First-principles data

Formula, Space group, Method, Remark, Result
Y5Sn3P, P63/mcm, r2SCAN, -, energy above hull 0.0 meV/atom; cohesive energy 4.87 eV/atom; states at Fermi level 0.19 per eV per atom; unenhanced Sommerfeld coefficient 4.05 mJ/(mol K²); density 5.72 g/cm³; formation energy with spin-orbit coupling -1.123 eV/atom
DyFe6Ge6, Cmcm, r2SCAN, -, energy above hull 0.0 meV/atom; states at Fermi level 0.35 per eV per atom; unenhanced Sommerfeld coefficient 10.8 mJ/(mol K²); density 8.38 g/cm³; net moment without 4f moments 0.00 μB per formula unit
Ca6O8Ta, Fm-3m, r2SCAN, -, energy above hull 77 meV/atom; cohesive energy 6.03 eV/atom; states at Fermi level 0.31 per eV per atom; unenhanced Sommerfeld coefficient 10.9 mJ/(mol K²); density 4.28 g/cm³; formation energy with spin-orbit coupling -3.148 eV/atom
Ca2Ge2Ni, C2/m, r2SCAN, -, energy above hull 17 meV/atom; cohesive energy 3.95 eV/atom; states at Fermi level 0.44 per eV per atom; unenhanced Sommerfeld coefficient 5.15 mJ/(mol K²); density 4.57 g/cm³
AgPd6Pt, Fm-3m, r2SCAN, -, energy above hull 0.0 meV/atom; cohesive energy 4.18 eV/atom; states at Fermi level 1.37 per eV per atom; unenhanced Sommerfeld coefficient 25.92 mJ/(mol K²); density 12.83 g/cm³; formation energy with spin-orbit coupling -0.039 eV/atom
Mo5Ta, P4/mmm, r2SCAN, -, energy above hull 4 meV/atom; cohesive energy 6.11 eV/atom; states at Fermi level 0.50 per eV per atom; unenhanced Sommerfeld coefficient 7.14 mJ/(mol K²); density 11.44 g/cm³; formation energy with spin-orbit coupling -0.093 eV/atom
Ba5Al5Bi, P-6m2, r2SCAN, -, energy above hull 0.0 meV/atom; cohesive energy 3.28 eV/atom; states at Fermi level 0.20 per eV per atom; unenhanced Sommerfeld coefficient 5.2 mJ/(mol K²); density 4.75 g/cm³; formation energy with spin-orbit coupling -0.514 eV/atom
BiRhSr3, C2/m, r²SCAN+rVV10, -, energy above hull 110 meV/atom; cohesive energy 3.41 eV/atom; states at Fermi level 0.26 per eV per atom; unenhanced Sommerfeld coefficient 3.05 mJ/(mol K²); density 5.38 g/cm³; formation energy with spin-orbit coupling -0.565 eV/atom
Al4CaGe2Pt, R-3m, r2SCAN, -, energy above hull 0.0 meV/atom; cohesive energy 4.41 eV/atom; states at Fermi level 0.30 per eV per atom; unenhanced Sommerfeld coefficient 5.60 mJ/(mol K²); density 5.11 g/cm³; formation energy with spin-orbit coupling -0.675 eV/atom
Ge8Ni5Sc9, Immm, r2SCAN, -, energy above hull 61 meV/atom; cohesive energy 4.93 eV/atom; states at Fermi level 0.46 per eV per atom; unenhanced Sommerfeld coefficient 24.0 mJ/(mol K²); density 5.72 g/cm³
Ga5MgRu, P4/mmm, r2SCAN, -, energy above hull 108 meV/atom; cohesive energy 3.35 eV/atom; states at Fermi level 0.28 per eV per atom; unenhanced Sommerfeld coefficient 4.62 mJ/(mol K²); density 6.68 g/cm³
La3Mg2Pd2Si4, Immm, r2SCAN, -, energy above hull 18 meV/atom; cohesive energy 4.65 eV/atom; states at Fermi level 0.43 per eV per atom; unenhanced Sommerfeld coefficient 11.2 mJ/(mol K²); density 5.41 g/cm³
Al3Nb2Ru, P63/mmc, r2SCAN, -, energy above hull 23 meV/atom; cohesive energy 5.53 eV/atom; states at Fermi level 0.64 per eV per atom; unenhanced Sommerfeld coefficient 9.00 mJ/(mol K²); density 6.59 g/cm³
Sr2AgAu, Amm2, r2SCAN, -, energy above hull 0.0 meV/atom; cohesive energy 3.03 eV/atom; states at Fermi level 0.61 per eV per atom; unenhanced Sommerfeld coefficient 5.76 mJ/(mol K²); density 6.55 g/cm³; formation energy with spin-orbit coupling -0.557 eV/atom
GeIr2LaSi, I4mm, r2SCAN, -, energy above hull 0.0 meV/atom; cohesive energy 6.35 eV/atom; states at Fermi level 0.31 per eV per atom; unenhanced Sommerfeld coefficient 3.65 mJ/(mol K²); density 11.4 g/cm³; formation energy with spin-orbit coupling -0.984 eV/atom
Ga3La2Rh2, C2/m, r2SCAN, -, energy above hull 61 meV/atom; cohesive energy 4.71 eV/atom; states at Fermi level 0.61 per eV per atom; unenhanced Sommerfeld coefficient 10.01 mJ/(mol K²); density 8.01 g/cm³
IrRhZn2, Cm, r2SCAN, -, energy above hull 43 meV/atom; cohesive energy 4.18 eV/atom; states at Fermi level 0.30 per eV per atom; unenhanced Sommerfeld coefficient 2.84 mJ/(mol K²); density 12.9 g/cm³; formation energy with spin-orbit coupling -0.297 eV/atom
FeRh2Pt6, P42/mnm, r2SCAN, -, energy above hull 2 meV/atom; cohesive energy 5.67 eV/atom; states at Fermi level 0.83 per eV per atom; unenhanced Sommerfeld coefficient 17.55 mJ/(mol K²); density 18.01 g/cm³; formation energy with spin-orbit coupling -0.149 eV/atom
Al4NiSc, Cmcm, r2SCAN, -, energy above hull 32 meV/atom; cohesive energy 4.37 eV/atom; states at Fermi level 0.32 per eV per atom; unenhanced Sommerfeld coefficient 4.56 mJ/(mol K²); density 3.66 g/cm³
Sr3Mg2Sn9, Immm, r2SCAN, -, energy above hull 117 meV/atom; cohesive energy 3.05 eV/atom; states at Fermi level 0.41 per eV per atom; unenhanced Sommerfeld coefficient 13.4 mJ/(mol K²); density 5.59 g/cm³; formation energy with spin-orbit coupling -0.327 eV/atom
LaY2In2, Cmcm, r2SCAN, -, energy above hull 108 meV/atom; cohesive energy 3.87 eV/atom; states at Fermi level 0.94 per eV per atom; unenhanced Sommerfeld coefficient 11.15 mJ/(mol K²); density 6.11 g/cm³
ZrSb2, I4/mcm, r2SCAN, -, energy above hull 32 meV/atom; cohesive energy 4.20 eV/atom; states at Fermi level 0.12 per eV per atom; unenhanced Sommerfeld coefficient 0.87 mJ/(mol K²); density 7.58 g/cm³; formation energy with spin-orbit coupling -0.604 eV/atom
Mg2TlIn, R-3m, r2SCAN, -, energy above hull 25 meV/atom; cohesive energy 2.05 eV/atom; states at Fermi level 0.34 per eV per atom; unenhanced Sommerfeld coefficient 3.16 mJ/(mol K²); density 6.41 g/cm³; formation energy with spin-orbit coupling -0.093 eV/atom
Al2Ga2La, P4/nmm, r2SCAN, -, energy above hull 45 meV/atom; cohesive energy 3.86 eV/atom; states at Fermi level 0.37 per eV per atom; unenhanced Sommerfeld coefficient 4.40 mJ/(mol K²); density 5.36 g/cm³
Dy9O5Sb5, P4/n, r2SCAN, 4f levels left out, energy above hull 0.0 meV/atom; states at Fermi level 0.23 per eV per atom; unenhanced Sommerfeld coefficient 10.3 mJ/(mol K²); density 8.38 g/cm³; formation energy with spin-orbit coupling -2.462 eV/atom
BiPbRb, Imm2, r²SCAN+rVV10, -, energy above hull 0.0 meV/atom; cohesive energy 2.54 eV/atom; states at Fermi level 0.19 per eV per atom; unenhanced Sommerfeld coefficient 1.32 mJ/(mol K²); density 7.45 g/cm³; formation energy with spin-orbit coupling -0.399 eV/atom
pyrochlore-type O3PbTc, -, r2SCAN, -, energy above hull 35 meV/atom; cohesive energy 5.00 eV/atom; states at Fermi level 0.20 per eV per atom; unenhanced Sommerfeld coefficient 2.40 mJ/(mol K²); density 8.41 g/cm³; formation energy with spin-orbit coupling -1.430 eV/atom
Pd4Se8Sn, F-43m, r2SCAN, -, energy above hull 102 meV/atom; cohesive energy 3.33 eV/atom; states at Fermi level 0.75 per eV per atom; unenhanced Sommerfeld coefficient 23.1 mJ/(mol K²); density 6.26 g/cm³; formation energy with spin-orbit coupling -0.265 eV/atom
Au3Pd2Sc3, P-62m, r2SCAN, -, energy above hull 39 meV/atom; cohesive energy 4.67 eV/atom; states at Fermi level 0.68 per eV per atom; unenhanced Sommerfeld coefficient 12.88 mJ/(mol K²); density 10.62 g/cm³; formation energy with spin-orbit coupling -0.867 eV/atom
CeGeHMg, P4/nmm, r2SCAN, -, energy above hull 0.0 meV/atom; cohesive energy 3.69 eV/atom; states at Fermi level 0.03 per eV per atom; unenhanced Sommerfeld coefficient 0.24 mJ/(mol K²); density 5.38 g/cm³
FeHfNiSc, P4mm, r2SCAN, -, energy above hull 96 meV/atom; cohesive energy 5.18 eV/atom; states at Fermi level 0.47 per eV per atom; unenhanced Sommerfeld coefficient 4.40 mJ/(mol K²); density 8.98 g/cm³; formation energy with spin-orbit coupling -0.261 eV/atom
Ag2InLa3, P4/mmm, r2SCAN, -, energy above hull 17 meV/atom; cohesive energy 3.71 eV/atom; states at Fermi level 0.90 per eV per atom; unenhanced Sommerfeld coefficient 12.72 mJ/(mol K²); density 7.17 g/cm³